Compound, Space group, Theory, Remark, Result
Eu3GaO, Pm-3m, r2SCAN, the magnetic order is undecided, total magnetic moment 21.47 μB per formula unit
BaMnFeP₂ (barium manganese iron phosphide), I-4m2, PBEsol, -, magnetic moment 1.12 μB/formula unit
Ca₂Sc₃RuSn₂ intermetallic, P4/mmm, r2SCAN, the magnetic order is undecided, total spin moment 0.00 μB/formula unit
CrCu4, P-1, PBEsol, not the ground state, magnetic moment 0.00 μB per formula unit